We ran r2SCAN+D4 on rhombohedral Sb2O3 (R3m) and found that its unit cell volume (hexagonal axes, 15 atoms) is 327.6 Å³. We ran PET-MAD-S 1.6 (machine-learned potential) on cubic BaSrHf2O6 (Fm-3m) and found that its unit cell volume is 570.4 Å³ and its number of formula units Z is 4. When orthorhombic Rb2KAg2Cl5 (Immm) is calculated with r2SCAN+rVV10, the unit cell volume (20 atoms) is 575.6 Å³ and the volume per atom is 28.78 Å³. We ran DFT-r2SCAN on triclinic Lu2TaNbO8 (P-1) and found that its unit cell volume is 285.1 Å³ and its number of atoms in the cell is 24. When W3VSe4Te4 (Pmm2) is calculated with rVV10, the unit cell volume is 288.2 Å³ and the number of atoms in the cell is 12. When Zr3Ag3Hg2 (Pmm2) is calculated with DFT-PBEsol, the volume of the unit cell is 155.7 Å³ and the number of atoms in the cell is 8. We ran DFT-PBEsol on rhombohedral TiNbC2 (R-3m) and found that its unit cell volume (hexagonal axes) is 125.5 Å³ and its number of atoms in the cell is 12. We ran DFT-PBE on trigonal SnCdSe2 (P3m1) and found that its unit cell volume is 135.9 Å³, its number of atoms in the cell is 4 and its volume per atom is 33.98 Å³. When rhombohedral NaHgF3 (R3c) is calculated with DFT-HSE06, the unit-cell volume (hexagonal axes) is 456.6 Å³ and the number of atoms in the cell is 30. When monoclinic InGaAlSb3 (Cm) is calculated with PET-OMat-S+D3(BJ) (machine-learned potential), the unit-cell volume (Z = 4) is 741.9 Å³. When triclinic Bi3Sb3Se4S2Te3 (P1) is calculated with HSE06+D3, the unit cell volume is 440.8 Å³, the number of formula units Z is 1 and the volume per atom is 29.39 Å³. We ran MACE-MPA-0 (machine-learned potential) on rhombohedral FeMg3S8 (R-3) and found that its conventional cell volume (hexagonal axes, 36 atoms) is 636.9 Å³.